Formula, Symmetry, Case, Theory, Remark, Result
Mg8Rh4B, Fd-3m, -, r²SCAN, -, colour CIELAB (L*) 81; colour CIELAB (a*) 1; colour CIELAB (b*) 1; colour CIELAB (C*) 1
HfZrO4 (10-2) [P2_1]/1L-WSe2, -, -, r2SCAN+rVV10, this method missed its lab check, static permittivity of the film's bulk crystal along the normal 20.7; electronic permittivity of the film's bulk crystal along the normal 4.86
TaCoIrZn, F-43m, -, r²SCAN, -, volume 14.1 Å³ per atom
YMg2Al2, I4/mmm, -, r²SCAN, -, mean Bader charge (Y) 1.57 e; mean Bader charge (Mg) 1.40 e
PrY3S6, P2_1/m, -, r²SCAN, -, "rms displacement at 298 K (Pr, a) 0.083 Å; rms displacement at 298 K (Pr, b) 0.077 Å; rms displacement at 298 K (Pr, c) 0.085 Å; rms displacement at 298 K (Y, a) 0.090 Å; rms displacement at 298 K (Y, b) 0.083 Å; rms displacement at 298 K (Y, c) 0.085 Å"
Au3Cu2, R-3m, on the lattice of Pd3Cu2, r²SCAN, -, bulk modulus 283 GPa
BaSrMnZn2As2O2, I4mm, -, r²SCAN, -, net magnetic moment 0.00 μB per atom
Fe8Cu, I4/mmm, -, r2SCAN + SOC, -, spin magnetisation 2.37 T
Bi2NiTiO6, R3, -, r2SCAN+U, -, elastic constant (C15) -2.7 GPa
Hf6WSb2, P-62m, -, r²SCAN, -, bulk modulus 124 GPa
Ta3Co2Cu3, P-62m, -, r²SCAN, -, density 12.61 g/cm³; mean distance to the nearest neighbour 2.513 Å; lattice constant a 6.476 Å; lattice constant c 3.087 Å; mean distance from the Ta site to its 12 nearest neighbours 2.736 Å
h-BN, -, aluminum atom occupying a boron lattice site, r2SCAN+rVV10 with HSE06 band edges, further charges may be stable, unpaired electrons (charge +1) 1; unpaired electrons (charge 0) 0.00; unpaired electrons (charge -2) 0.00